Simulation summary

| Formula | Space group | Method | Result |
|---|---|---|---|
| PdTiS₂ | R3̄m, no. 166 | r²SCAN | volume of the unit cell (hexagonal axes, 12 atoms) 219.6 Å³; volume per atom 18.30 Å³ |
| columbite-type NiV₂O₆ | - | r2SCAN+U | cell volume (36 atoms) 354.2 Å³ |